First-principles data

Q: What does PBEsol give for LaY3Pd4O10 (space group Pm, #6)?
A: The conventional cell volume is 226.3 Å³ and the number of atoms in the cell is 18.

Task: estimate the WC result for Li2AgF3 (space group P-3m1).
Answer: conventional cell volume 60.39 Å³ and number of atoms in the cell 6

Q: What does r²SCAN+rVV10 give for zinc-blende ScP?
A: The conventional cell volume is 206.1 Å³, the number of atoms in the cell is 8 and the volume per atom is 25.76 Å³.

Q: What does EAM (force field) give for FeNiCu2 (space group P4mm, #99)?
A: The conventional cell volume (4 atoms) is 46.55 Å³.

Task: estimate the PBEsol result for NaInGa4Se8 (space group P-42m, #111).
Answer: conventional cell volume (14 atoms) 377.3 Å³ and volume per atom 26.95 Å³

Task: estimate the SG4 result for Yb2O2S (space group P-3m1).
Answer: conventional cell volume (5 atoms) 75.07 Å³

Task: estimate the PET-OMat-S (machine-learned potential) result for GaAl2AsSb2 (space group Imm2, #44).
Answer: conventional cell volume 335.2 Å³ and number of formula units Z 2

Task: estimate the r²SCAN+rVV10 result for SnWSe4 (space group P2/m, #10).
Answer: conventional cell volume (6 atoms) 144.8 Å³ and volume per atom 24.14 Å³

Task: estimate the PBEsol result for quaternary Heusler MnRhCoSn.
Answer: conventional cell volume (16 atoms) 224.3 Å³ and volume per atom 14.02 Å³

Q: What does r2SCAN give for KTi2CP (space group P4mm, #99)?
A: The conventional cell volume (5 atoms) is 110.3 Å³ and the volume per atom is 22.06 Å³.

Task: estimate the PET-OMAD-S+D3(BJ) (machine-learned potential) result for 4H-SiC.
Answer: conventional cell volume 81.35 Å³ and number of atoms in the cell 8

Q: What does r2SCAN give for GdRh2P2 (space group P4/nmm, #129)?
A: The conventional cell volume (10 atoms) is 160.6 Å³.

Task: estimate the r2SCAN result for MgCd2SeTe2 (space group Immm, #71).
Answer: conventional cell volume 310.9 Å³ and number of atoms in the cell 12

Q: What does r2SCAN give for Ta3Pb (space group I-42m, #121)?
A: The conventional cell volume is 641.2 Å³ and the number of atoms in the cell is 32.

Task: estimate the PBE result for CrPd (space group Cmcm).
Answer: conventional cell volume 117.4 Å³, number of formula units Z 4 and volume per atom 14.68 Å³

Task: estimate the r²SCAN+U result for CuBe4O5 (space group P42/mmc, #131).
Answer: conventional cell volume (20 atoms) 151.2 Å³